Simulation summary

(10-11)-oriented mu-phase Ta<sub>7</sub>Fe<sub>6</sub> surface, terminated by a half-occupied layer of Ta over 2 Fe and, on the other side, terminated by a half-occupied layer of Ta over Ta and Fe; r²SCAN; averaged surface energy E<sub>surf</sub>: 2.98 J/m2; average of the principal surface stresses (mean of both faces, tension positive): 2.5 N/m
SnFeAc2O6 [P2_1/c]; r²SCAN+U; principal component of the electric field gradient at the iron site: 16.8 ×10²¹ V/m²; asymmetry parameter η of the Fe EFG tensor: 0.18; principal component of the electric field gradient at the actinium site: -24.4 ×10²¹ V/m²; asymmetry parameter η of the Ac EFG tensor: 0.64; principal component of the electric field gradient at the tin site: 2.67 ×10²¹ V/m²; asymmetry parameter η of the Sn EFG tensor: 0.53